B2NSb (R3m)
functional: hybrid DFT (HSE06)
conventional cell volume (hexagonal axes): 285.7 Å³
number of atoms in the cell: 24

Al3P2As (P3m1)
functional: GFN1-xTB (tight binding)
cell volume V (Z = 1): 128.7 Å³
volume per atom: 21.45 Å³

BiSeO2 (P-1)
functional: r2SCAN+rVV10
unit cell volume (Z = 12): 865.9 Å³

Heusler TiFe2Al
functional: DFT (PBEsol)
unit cell volume: 190.7 Å³
number of formula units Z: 4
volume per atom: 11.92 Å³

TiVAl2 (I4/mmm)
functional: DFT (r2SCAN)
volume of the conventional unit cell: 122.4 Å³
number of atoms in the cell: 8
volume per atom: 15.30 Å³

Cs2Li6Sb2Te (R-3m)
functional: r2SCAN+rVV10
cell volume (hexagonal axes): 938.2 Å³
number of formula units Z: 3
volume per atom: 28.43 Å³

InGaSb2 (P3m1)
functional: r2SCAN+rVV10
unit cell volume: 126.7 Å³
number of formula units Z: 1

MgZn3SeSTe2 (C2)
functional: DFT (PBEsol)
cell volume: 804.4 Å³
number of formula units Z: 4
volume per atom: 25.14 Å³

CaCuF6 (C2/m)
functional: DFT (r2SCAN)
cell volume (Z = 2): 190.4 Å³
volume per atom: 11.90 Å³

Sn4S5Te3 (Cm)
functional: PET-OMat-S (machine-learned potential)
cell volume: 671.2 Å³
number of formula units Z: 2
volume per atom: 27.97 Å³

Mn9Be5Si13 (I4mm)
functional: DFT (r2SCAN)
unit cell volume: 563.2 Å³
number of formula units Z: 2
volume per atom: 10.43 Å³

PrFe6In3Al (R-3c)
functional: DFT (PBE)
unit cell volume (hexagonal axes): 1228 Å³
number of atoms in the cell: 66